Simulation summary

Task: estimate the AK13 result for SnGe3Si2N8 (R3m).
Answer: average electron effective mass 0.46 mₑ

Q: What does DFT-r2SCAN give for Na2Ag2CdCl6 (C2/m)?
A: The convex hull distance ΔE_hull is 13 meV per atom, the energy of cohesion is 2.88 eV/atom and the mass density is 3.80 g/cm³.

Q: What does r²SCAN+SOC give for electrons in Ca5Al2P6 (Pbam) (remark: The undoped crystal's own electrons and holes change the coefficient by 10 μV/K or more up to 10¹⁹ per cm³ at 900 K, and the second set's often at heavier doping and lower temperature too. Those values hang on the gap, and on giving electrons and holes the same relaxation time. r2SCAN usually makes a gap too narrow. HSE06 gives these bands a gap of 1.19 eV)?
A: The Seebeck coefficient at 900 K and a carrier concentration of 1e+18 cm⁻³ is -213 μV/K, the Seebeck coefficient at 900 K and a carrier concentration of 1e+19 cm⁻³ is -403 μV/K, the Seebeck coefficient at 900 K and a carrier concentration of 1e+20 cm⁻³ is -226 μV/K and the Seebeck coefficient at 900 K and a carrier concentration of 1e+21 cm⁻³ is -63 μV/K.

Task: estimate the HSEsol+SOC result for AuCd-type MoIr (-2% biaxial strain in the (001) plane).
Answer: D(E) averaged from about 0.2 eV below to about 0.2 eV above EF 0.552 states/eV per atom, ⟨vF⟩ 6.174 10⁵ m/s, E(ε) − E(0) 28.29 meV per atom and average of the two in-plane principal stresses (tension taken as positive) -16.26 GPa

Q: What does DFT (LDA) give for CsBr2(110) (I4/mmm) (13.8 Å film)?
A: The surface electron affinity is 3.63 eV.

Q: What does DFT-r2SCAN give for LaAu2GaSn(100) (P4/nmm) (top layer LaAu2GaSn, then LaAu2GaSn)?
A: The work function φ is 4.19 eV.

Q: What does SevenNet-0 (machine-learned potential) give for PbGe7SeTe7 (Cm) (-1.5% uniaxial strain along [100])?
A: The cell volume per atom is 28.7 Å³/atom.

Task: estimate the DFT-r2SCAN result for Cs2NaFe(CN)6 (P21/c).
Answer: stiffness matrix element C46 0.7 GPa